We ran r2SCAN meta-GGA on RhAsS [#198] and found that its formation energy is -0.7 eV atom⁻¹.
We ran r2SCAN meta-GGA on the (1 0 0) surface of VW3 [#225] (outermost layer half a layer of VW, subsurface 2 W) and found that its surface energy is 4.1 J/m^2.
We ran r2SCAN meta-GGA on a randomly mixed alloy of W0.75Au0.25 [#229] and found that its average first-neighbour W–W interatomic distance is 2.73 Å, its average W–Au nearest-neighbor distance is 2.81 Å and its average first-neighbour Au–Au interatomic distance is 2.81 Å.
When the (La_Zr–Al_Hf) defect complex in HfZrO4 [#7] (atomically ordered alloy) is calculated with r2SCAN meta-GGA (remark: Al_Hf–La_Zr can rearrange into a lower defect), the association energy (positive = bound) for Al_Hf (q = -1) + La_Zr (q = -1) -> (Al_Hf–La_Zr) (q = -2) is 0.12 eV.